First-principles data

## La2Mn3IrSi4 in P-4m2, no. 115
r²SCAN+SOC results
magnetic anisotropy constant: -0.71 MJ/m³
magnetic anisotropy energy: -0.27 meV per magnetic atom
spin magnetisation: 0.23 T

## Ca3LaPd2 in Pmc21
DFT (r2SCAN) results
unscreened plasma energy of free electrons: 2.04 eV
least unscreened plasma energy over polarisations: 1.93 eV
lowest plasmon: 9.54 eV
plasmonic quality −ε1/ε2 at 633 nm: 0.84
sunlight absorbed by an opaque piece: 41 %
daylight through a 10 nm film: 47 %

## Zr/Cd2SeTe(001) Schottky junction
r²SCAN with HSE06 band edges results
remark: this method failed a lab check: a barrier's change between two contacts on one III–V crystal; this method failed a lab check: a barrier's change between two nitrides or other such compounds on Si or Ge
electron barrier: -0.05 eV
hole barrier: 1.14 eV

## Y2MnScS6 in P21/c
DFT (r2SCAN) results
field gradient Vzz (Sc): -3.81 ×10²¹ V/m²
field gradient's asymmetry (Sc): 0.79
quadrupole coupling size (Sc): 20.3 MHz
highest NQR line (Sc): 4.05 MHz

## Na3CuO2 in Ibam, no. 72
DFT (r2SCAN) results
energy of formation: -1.3 eV per atom

## LaTaN2 in R-3m
DFT (r2SCAN) results
plasma frequency: 5.37 eV
rms Fermi velocity: 6.49 ×10⁵ m/s
resistivity times mean free path: 12.3 ×10⁻¹⁶ Ω m²
lowest plasma frequency: 4.69 eV
highest plasma frequency: 6.52 eV
resistivity times mean free path along best axis: 9.06 ×10⁻¹⁶ Ω m²

## CdBeO2 in I-42d, no. 122
DFT (r2SCAN) results
calculated band gap: 1.9 eV

## V4O5(AsO4)2 in P1
r²SCAN and HSE06 results
remark: signs depend on the cell's orientation
piezoelectric strain coefficient (d31): -0.2 pC/N
piezoelectric strain coefficient (d32): 0.3 pC/N
piezoelectric strain coefficient (d33): -2.6 pC/N
piezoelectric strain coefficient (d34): 1.4 pC/N
piezoelectric strain coefficient (d35): -0.2 pC/N
piezoelectric strain coefficient (d36): -3.7 pC/N

## Pd5AlGe in P4/mmm, no. 123
DFT (LDA) results
density of states within about 0.2 eV of the Fermi level: 0.351 states/eV per atom

## La2AlCd in P4/mmm, no. 123
DFT (r2SCAN) results
lowest optical phonon at the zone centre (negative if imaginary): 77.31 cm⁻¹

## Al3B5 in R-3m, no. 166
DFT (r2SCAN) results
bulk modulus: 180 GPa

## NbW7 in P4/mmm, no. 123
DFT (r2SCAN) results
shear modulus: 145 GPa
Young's modulus: 376 GPa
Poisson ratio: 0.29
density: 17.8 g/cm³
hydrostatic bulk modulus: 300 GPa
universal anisotropy index: 0.06